## YZrRu₂ (112) in P4/mmm, no. 123
GGA-PBEsol results
surface energy σ: 2.12 J/m2

## Ba2ZnCoO2Te2 in P3m1
r2SCAN+rVV10 results
magnetic moment: 0.00 μ_B/atom

## cubic La2O3 in Ia-3, C on O's site
r2SCAN with HSE06 band edges results
(-1/-2) CTL above the VBM: 3.72 eV
(-1/-2) CTL below the CBM: 1.20 eV

## CsNaSeCl₆ in P312, no. 149
r2SCAN+rVV10 results
E_above_hull: 83 meV atom⁻¹
energy of cohesion: 2.65 eV atom⁻¹
mass density: 2.49 g cm⁻³

## InVO₄ in Cmcm, no. 63, +1.5% (100) biaxial strain, out-of-plane dimension fixed
HSE06 results
calculated energy band gap: 4.67 eV

## AgAuO2 in P21/c
HSE06 results
calculated energy band gap: 1.82 eV

## AuSn₄ in I4₁/a, no. 88
r²SCAN results
unscreened Drude plasma energy: 6.17 eV
smallest eigenvalue of the unscreened plasma frequency tensor: 6.04 eV
lowest plasmon energy: 13.07 eV
plasmonic quality factor −ε1/ε2 at 633 nm: 0.98
solar energy absorption of an opaque layer: 21 %
fraction of daylight transmitted by a 10-nm-thick film: 14 %

## Sr₃Ca₄Sn₄ in Immm, no. 71
r2SCAN+SOC results
spin-splitting energy ΔE (VB): 0.00 meV
k-linear spin-splitting coefficient of the valence band: 0.00 eV Å
conduction-band spin splitting Δc: 0.00 meV
CB spin-splitting coefficient α: 0.00 eV Å

## Y₂Pd₃AgSn₄ in P4̄m2, no. 115
r²SCAN results
total DOS at the Fermi energy calculated with SOC: 0.41 per eV per atom

## NdMnGeH in P4/nmm, no. 129
r²SCAN results
average net Bader charge per Nd atom: 1.64 e
average net Bader charge per Mn atom: 0.44 e
average net Bader charge per Ge atom: -1.39 e
average net Bader charge per H atom: -0.68 e

## Co₄GaGe₃ in R3, no. 146
r²SCAN results
modulus of rigidity (G): 92 GPa
modulus of elasticity: 234 GPa

## YBiSe₃ in P2₁/m, no. 11, temperature: 600 K
r2SCAN+rVV10 results
median heat-carrier speed in the least thermally conductive direction: 0.94 km/s
median phonon lifetime (heat-carrying modes, minimum-κ direction): 20 ps

## Rb₃K₂PuO₆ in C2/m, no. 12
r²SCAN results
valence-band effective DOS at room temperature: 6.3e+20 per cm³
separation of the two highest valence bands in the VBM spin channel: 0.00 eV
magnitude of the VBM offset between spin channels: 0.07 eV

## Ti2Ir3Si4 in Cmce
r²SCAN results
E_form: -0.82 eV atom⁻¹

## amorphous Zr64Cu36
r²SCAN results
remark: a learned potential made the glass
constant-volume specific heat (harmonic approximation, 100 K): 0.219 kJ/(kg K)
constant-volume specific heat (harmonic approximation, 150 K): 0.261 kJ/(kg K)
constant-volume specific heat (harmonic approximation, 200 K): 0.280 kJ/(kg K)
constant-volume specific heat (harmonic approximation, 250 K): 0.289 kJ/(kg K)
constant-volume specific heat (harmonic approximation, 300 K): 0.294 kJ/(kg K)
constant-volume specific heat (harmonic approximation, 400 K): 0.300 kJ/(kg K)

## Mn₈Ge in Fmmm, no. 69
r2SCAN+rVV10 results
remark: the magnetic order is undecided
highest magnetic moment on any atom: 3.64 μB
volume magnetization μ0M: 0.55 T
absolute spin polarisation at the Fermi level: 7 %